- β-Ga2O3 [C2/m], C on O's site next to interstitial H: HSE metastable transition level above valence band (+1/0) 2.79 eV, metastable transition level below conduction band (+1/0) 1.40 eV, metastable transition level above valence band (0/-1) 2.45 eV, metastable transition level below conduction band (0/-1) 1.73 eV
- m-HfO$_{2}$, Mg$_{\mathrm{Hf}}$-Sn$_{\mathrm{Hf}}$ associate: HSE metastable transition level above valence band (-3/-4) 4.56 eV, metastable transition level below conduction band (-3/-4) 1.13 eV